First-principles data

Task: estimate the PET-MAD-S 1.6 (machine-learned potential) result for GaAlAs₂ (Cm, no. 8).
Answer: conventional cell volume 366.4 Å³, number of formula units Z 4 and volume per atom 22.90 Å³

Task: estimate the DFT-r2SCAN result for Y₂ZnGeO₆ (I4₁/a, no. 88).
Answer: conventional cell volume (Z = 16) 1963 Å³

Task: estimate the DFT-PBEsol result for LiCd (R3̄m, no. 166).
Answer: unit cell volume (hexagonal axes) 112.1 Å³ and number of atoms in the cell 6

Task: estimate the rVV10 result for GaTeI (P-1).
Answer: conventional cell volume 213.7 Å³, number of formula units Z 2 and volume per atom 35.62 Å³

Task: estimate the DFT-PBEsol result for Cu₃In₂Sn₃ (R3̄m, no. 166).
Answer: unit cell volume (hexagonal axes) 483.5 Å³ and number of formula units Z 3

Task: estimate the r2SCAN+rVV10 result for La₅RhGa₂ (Pbam, no. 55).
Answer: volume of the unit cell (Z = 2) 464.5 Å³ and volume per atom 29.03 Å³

Q: What does r2SCAN+D3(BJ)-ATM give for Ag₅Al₂ (I4/mmm, no. 139)?
A: The volume of the unit cell is 229.1 Å³, the number of atoms in the cell is 14 and the volume per atom is 16.37 Å³.

Task: estimate the DFT (LDA) result for Ge₄SSeTe₂ (R3̄m, no. 166).
Answer: conventional cell volume (hexagonal axes) 540.1 Å³, number of formula units Z 3 and volume per atom 22.51 Å³

Task: estimate the DFT-PBEsol result for RbMgH3 (Pm-3m).
Answer: cell volume 67.23 Å³ and number of atoms in the cell 5

Task: estimate the DFT-r2SCAN result for Mg₃Zn₁₂SnS₁₆ (I4̄3m, no. 217).
Answer: volume of the unit cell 1335 Å³ and number of atoms in the cell 64

Q: What does DFT-r2SCAN give for Y2CP (P1)?
A: The cell volume V is 606.7 Å³ and the number of formula units Z is 8.

Task: estimate the DFT-r2SCAN result for LiTlO₂ (Fd3̄m, no. 227).
Answer: unit cell volume 775.0 Å³ and number of formula units Z 16

Q: What does DFT-r2SCAN give for TaMoBC (Cmcm, no. 63)?
A: The volume of the conventional unit cell is 171.5 Å³ and the number of atoms in the cell is 16.

Q: What does optB86b-vdW give for TlBiF₄ (I4₁/amd, no. 141)?
A: The cell volume V (Z = 4) is 422.6 Å³ and the volume per atom is 17.61 Å³.

Q: What does DFT-r2SCAN give for Ga₃Al₂AsSb₄ (Imm2, no. 44)?
A: The cell volume V is 555.4 Å³ and the number of formula units Z is 2.

Task: estimate the SevenNet-l3i5 (machine-learned potential) result for HfTi₃S₈ (Cm, no. 8).
Answer: cell volume V 498.0 Å³ and number of atoms in the cell 24

Task: estimate the PET-MAD-S 1.6+D3(BJ) (machine-learned potential) result for MgAg₂SiS₄ (I4̄2m, no. 121).
Answer: volume of the unit cell 340.7 Å³, number of formula units Z 2 and volume per atom 21.29 Å³

Q: What does DFT-HSE06 give for CdSe (P42/mnm)?
A: The cell volume (8 atoms) is 244.2 Å³.

Task: estimate the SevenNet-l3i5 (machine-learned potential) result for Bi₂OSCl₂ (P4̄m2, no. 115).
Answer: unit cell volume 134.6 Å³, number of formula units Z 1 and volume per atom 22.44 Å³

Task: estimate the DFT-PBEsol result for HfTaSi₂C₄ (P3m1, no. 156).
Answer: unit cell volume 100.2 Å³ and number of atoms in the cell 8

Task: estimate the CHGNet 0.3.0 (machine-learned potential) result for Pd₃Fe (R3̄m, no. 166).
Answer: unit cell volume (hexagonal axes, 12 atoms) 175.8 Å³

Task: estimate the DFT-PBEsol result for ZrV₂Ti₃Ge₂Si (Amm2, no. 38).
Answer: cell volume V (18 atoms) 280.6 Å³

Q: What does DFT-r2SCAN give for CrMo₂Ir₆Zn₃ (Cmmm, no. 65)?
A: The unit cell volume (24 atoms) is 334.3 Å³ and the volume per atom is 13.93 Å³.

Task: estimate the DFT-PBEsol result for RbCuO (I4/mmm, no. 139).
Answer: volume of the conventional unit cell (Z = 8) 508.0 Å³